{"formula": "cubic barium fluoride", "xc": "LDA", "unit-cell volume (12 atoms) [Å³]": 220.9, "volume per atom [Å³]": 18.40}
{"formula": "monoclinic CoAsS3", "sg": "No. 12", "xc": "r2SCAN+rVV10", "unit-cell volume (20 atoms) [Å³]": 365.6, "volume per atom [Å³]": 18.28}
{"formula": "tetragonal NaMgAs", "sg": "No. 129", "xc": "PBEsol", "unit-cell volume (6 atoms) [Å³]": 136.7}
{"formula": "monoclinic InAlGa2As2Sb2", "sg": "No. 6", "xc": "LDA", "unit-cell volume [Å³]": 210.7, "number of atoms in the cell": 8}
{"formula": "triclinic NiHPO4·3H2O", "sg": "No. 1", "xc": "r2SCAN+U+rVV10", "unit-cell volume [Å³]": 124.6, "number of formula units Z": 1}
{"formula": "Na2Al2SSe3", "sg": "P3m1", "xc": "PBE+D3(BJ)", "unit-cell volume [Å³]": 194.7, "number of atoms in the cell": 8}
{"formula": "trigonal AgCu2Sb", "sg": "No. 156", "xc": "PBE", "unit-cell volume (Z = 3) [Å³]": 212.0, "volume per atom [Å³]": 17.67}
{"formula": "ScIn3O6", "sg": "R3", "xc": "SevenNet-0 (machine-learned potential)", "unit-cell volume (hexagonal axes) [Å³]": 389.2, "number of atoms in the cell": 30}
{"formula": "orthorhombic Y3Ge4", "sg": "No. 63", "xc": "r2SCAN", "unit-cell volume (Z = 4) [Å³]": 620.5}
{"formula": "monoclinic CASN", "sg": "No. 9", "xc": "r2SCAN", "unit-cell volume [Å³]": 280.3, "number of formula units Z": 4}
{"formula": "Ag4Zn4Sn3O12", "sg": "P3m1", "xc": "HSE06", "unit-cell volume (Z = 1) [Å³]": 317.4, "volume per atom [Å³]": 13.80}
{"formula": "trigonal Ba3MnTi2O9", "sg": "No. 164", "xc": "r2SCAN+U", "unit-cell volume (15 atoms) [Å³]": 187.1, "volume per atom [Å³]": 12.47}
{"formula": "HfMn2", "sg": "P63/mmc", "xc": "r2SCAN", "unit-cell volume (Z = 4) [Å³]": 190.1}
{"formula": "tetragonal MgZnO2", "sg": "No. 115", "xc": "PET-MAD-S 1.6 (machine-learned potential)", "unit-cell volume [Å³]": 47.25, "number of formula units Z": 1}
{"formula": "Ti8Fe2InGa5", "sg": "I4/mmm", "xc": "PET-OMat-S (machine-learned potential)", "unit-cell volume [Å³]": 499.5, "number of formula units Z": 2, "volume per atom [Å³]": 15.61}
{"formula": "hexagonal FGaT", "sg": "No. 194", "xc": "PBEsol", "unit-cell volume (12 atoms) [Å³]": 223.2, "volume per atom [Å³]": 18.60}
{"formula": "tetragonal Mg3Zn7Te10", "sg": "No. 115", "xc": "PBEsol", "unit-cell volume [Å³]": 589.4, "number of atoms in the cell": 20, "volume per atom [Å³]": 29.47}
{"formula": "R8 tin", "sg": "No. 148", "xc": "PET-MAD-S 1.6 (machine-learned potential)", "unit-cell volume (hexagonal axes, 24 atoms) [Å³]": 758.0}
{"formula": "hexagonal NdRhSn", "sg": "No. 189", "xc": "r2SCAN", "unit-cell volume [Å³]": 200.0, "number of formula units Z": 3}
{"formula": "hexagonal cesium manganese chloride", "sg": "No. 194", "xc": "r2SCAN+rVV10", "unit-cell volume [Å³]": 274.3, "number of formula units Z": 2}
{"formula": "β-zinc pyrophosphate", "sg": "No. 12", "xc": "vdW-DF2", "unit-cell volume [Å³]": 254.0, "number of atoms in the cell": 22}
{"formula": "YIr3P", "sg": "I4mm", "xc": "r2SCAN", "unit-cell volume [Å³]": 165.7, "number of formula units Z": 2}
{"formula": "tetragonal CuRu2O6", "sg": "No. 136", "xc": "r2SCAN", "unit-cell volume [Å³]": 186.7, "number of formula units Z": 2}
{"formula": "Ti3Ta2Cu5", "sg": "P3m1", "xc": "r2SCAN", "unit-cell volume (Z = 1) [Å³]": 148.8, "volume per atom [Å³]": 14.88}
{"formula": "triclinic ZrS2I2", "sg": "No. 2", "xc": "r2SCAN+D3(BJ)", "unit-cell volume (Z = 2) [Å³]": 309.9}
{"formula": "trigonal In4NPAs2", "sg": "No. 156", "xc": "PET-MAD-S 1.6 (machine-learned potential)", "unit-cell volume [Å³]": 193.9, "number of formula units Z": 1, "volume per atom [Å³]": 24.24}
{"formula": "cubic Pd4HgIn3", "sg": "No. 229", "xc": "PBEsol", "unit-cell volume (16 atoms) [Å³]": 273.1, "volume per atom [Å³]": 17.07}
{"formula": "rhombohedral VNbC2", "sg": "No. 166", "xc": "LDA", "unit-cell volume (hexagonal axes, Z = 3) [Å³]": 117.8}
{"formula": "hexagonal dinickel germanide", "sg": "No. 194", "xc": "PBE", "unit-cell volume (6 atoms) [Å³]": 71.72, "volume per atom [Å³]": 11.95}
{"formula": "orthorhombic MgCd3O4", "sg": "No. 38", "xc": "PBEsol", "unit-cell volume (16 atoms) [Å³]": 252.1}
{"formula": "B2 CoHf", "sg": "Pm-3m", "xc": "MACE-MPA-0 (machine-learned potential)", "unit-cell volume [Å³]": 31.20, "number of formula units Z": 1}
{"formula": "CaCl2-type calcium bromide", "sg": "No. 58", "xc": "PBE", "unit-cell volume [Å³]": 201.8, "number of formula units Z": 2, "volume per atom [Å³]": 33.64}